Q: What does GFN1-xTB (tight binding) give for Ga3Al2P3As2 (R3m, No. 160)?
A: The unit cell volume (hexagonal axes) is 669.1 Å³ and the number of formula units Z is 3.

Task: estimate the r2SCAN result for MnFe6PtN2 (I4/mmm, No. 139).
Answer: unit cell volume 226.8 Å³, number of formula units Z 2 and volume per atom 11.34 Å³